Compound; Space group; Functional; Result
IrCuAl2; Cmme; r²SCAN; "interband ε2 (3 eV) 19; interband ε2 (5 eV) 11"
Pd8Cu2Al; C2/m; r²SCAN; "interband ε2 (0.5 eV) 83; interband ε2 (0.75 eV) 62; interband ε2 (1 eV) 49; interband ε2 (1.25 eV) 38; interband ε2 (1.5 eV) 29; interband ε2 (2 eV) 19"
YCu11Si; C2/m; r²SCAN; "interband ε2 (3 eV) 11; interband ε2 (5 eV) 5.2"
Ca2Pd3AgGe4; P-4m2; r²SCAN; "interband ε2 (3 eV) 3.8; interband ε2 (5 eV) 6.7"
Sr2PdSb2; C2/m; r²SCAN+rVV10; "interband ε2 (0.5 eV) 1.7; interband ε2 (0.75 eV) 7.7; interband ε2 (1 eV) 9.3; interband ε2 (1.25 eV) 10; interband ε2 (1.5 eV) 12; interband ε2 (2 eV) 12"
La2RhAuCd4; Amm2; r²SCAN; "interband ε2 (0.5 eV) 61; interband ε2 (0.75 eV) 32; interband ε2 (1 eV) 22; interband ε2 (1.25 eV) 25; interband ε2 (1.5 eV) 20; interband ε2 (2 eV) 22"
Rh3CuIn2; P4/mmm; r²SCAN; "interband ε2 (0.5 eV) 54; interband ε2 (0.75 eV) 39; interband ε2 (1 eV) 24; interband ε2 (1.25 eV) 22; interband ε2 (1.5 eV) 23; interband ε2 (2 eV) 20"
Ru2MoGe; P4/mmm; r²SCAN; "interband ε2 (0.5 eV) 21; interband ε2 (0.75 eV) 25; interband ε2 (1 eV) 25; interband ε2 (1.25 eV) 23; interband ε2 (1.5 eV) 32; interband ε2 (2 eV) 33"
Mg7Ga; I4/mmm; r²SCAN; "interband ε2 (0.5 eV) 145; interband ε2 (0.75 eV) 94; interband ε2 (1 eV) 66; interband ε2 (1.25 eV) 48; interband ε2 (1.5 eV) 27; interband ε2 (2 eV) 11"
Au2Sn; Pnma; r²SCAN; "interband ε2 (3 eV) 7.7; interband ε2 (5 eV) 5.0"
NdPdGe2; Cmcm; r²SCAN; "interband ε2 (3 eV) 12; interband ε2 (5 eV) 8.5"
Hf3Zr2In2; C2/m; r²SCAN; "interband ε2 (3 eV) 15; interband ε2 (5 eV) 9.1"
YNi2Al2; I4/mmm; r²SCAN; "interband ε2 (3 eV) 8.4; interband ε2 (5 eV) 6.3"
CaRuAl4; Pmma; r²SCAN; "interband ε2 (0.5 eV) 38; interband ε2 (0.75 eV) 22; interband ε2 (1 eV) 18; interband ε2 (1.25 eV) 12; interband ε2 (1.5 eV) 13; interband ε2 (2 eV) 17"
Nb5Si4; P63/mcm; r²SCAN; "interband ε2 (0.5 eV) 82; interband ε2 (0.75 eV) 57; interband ε2 (1 eV) 40; interband ε2 (1.25 eV) 40; interband ε2 (1.5 eV) 30; interband ε2 (2 eV) 19"
Y2Pd4ZnGe3; P-4m2; r²SCAN; "interband ε2 (0.5 eV) 89; interband ε2 (0.75 eV) 46; interband ε2 (1 eV) 27; interband ε2 (1.25 eV) 18; interband ε2 (1.5 eV) 15; interband ε2 (2 eV) 12"